LDA run on NbZrS2Te2 (space group P-6m2) finished: volume of the conventional unit cell (6 atoms) = 131.1 Å³
r2SCAN run on TcRhAlSi (space group #51) finished: volume of the conventional unit cell = 103.9 Å³, number of formula units Z = 2
PBEsol run on ThCo2Si2 (space group #139) finished: volume of the conventional unit cell = 152.4 Å³, number of atoms in the cell = 10, volume per atom = 15.24 Å³
PBEsol run on BaRuF6 (space group #166) finished: conventional cell volume (hexagonal axes) = 343.5 Å³, number of atoms in the cell = 24
PBE run on silver chromium diselenide (space group #160) finished: cell volume V (hexagonal axes, Z = 3) = 257.1 Å³
LDA run on hcp titanium finished: cell volume (2 atoms) = 32.23 Å³, volume per atom = 16.12 Å³
MS1 run on Co2TiSi2 (space group #139) finished: cell volume V = 125.2 Å³, number of atoms in the cell = 10, volume per atom = 12.52 Å³
SCAN+rVV10 run on AlB2PAs2 (space group #44) finished: unit cell volume = 187.6 Å³, number of formula units Z = 2